First-principles data

Within PET-OMat-S (machine-learned potential), Ni₅Nb in #189 is found to have a lowest optical phonon at the zone centre (negative if imaginary) of 146.3 cm⁻¹.
ordered Cd₀.₂₅Zn₀.₇₅Se₀.₅Te₀.₅ in #160 (uniaxially strained by +2.25% along [112̄0]) was studied in GGA-PBEsol, where its lowest optical phonon at the zone centre (negative if imaginary) equals 27.08 cm⁻¹.
AgLa₂Si in #225 was studied in WC, where its lowest optical phonon at the zone centre (negative if imaginary) equals 79.15 cm⁻¹.
Within GGA-PBEsol, VInO₄-III (uniaxially strained by -0.8% along [100]) is found to have a lowest optical phonon at the zone centre (negative if imaginary) of 101.9 cm⁻¹, a mean electronic relative permittivity of 4.158 and a long-wavelength refractive index (mean over directions) of 2.039.
ZnAu₂CaSr in #44 (uniaxially strained by +2% along [001]) was studied in AM05, where its lowest optical phonon at the zone centre (negative if imaginary) equals 55.74 cm⁻¹.
CuLi₃Cl₄ in #160 was studied in r²SCAN, where its lowest optical phonon at the zone centre (negative if imaginary) equals 35.39 cm⁻¹.
Within GGA-PBEsol, Ir₇Mn in #225 (remark: not the ground state) is found to have a lowest optical phonon at the zone centre (negative if imaginary) of 91.61 cm⁻¹.
Within HSE, CdZr₄ in #139 is found to have a lowest optical phonon at the zone centre (negative if imaginary) of 83.65 cm⁻¹.